DFT results

ThIr2Ge2 (P4/nmm) was studied in anisotropic Eliashberg theory in PBEsol, with spin-orbit coupling, where its anisotropic Migdal–Eliashberg critical temperature Tc with spin–orbit coupling (SOC) equals 1.4 K.

Th2Pb (I4/mcm) was studied in anisotropic Eliashberg theory in PBEsol, with spin-orbit coupling, where its anisotropic Migdal–Eliashberg critical temperature Tc with spin–orbit coupling (SOC) equals 0.0 K.

Within anisotropic Eliashberg theory in PBEsol, with spin-orbit coupling, ThPo (Pm-3m) is found to have an anisotropic Migdal–Eliashberg critical temperature Tc with spin–orbit coupling (SOC) of 0.0 K.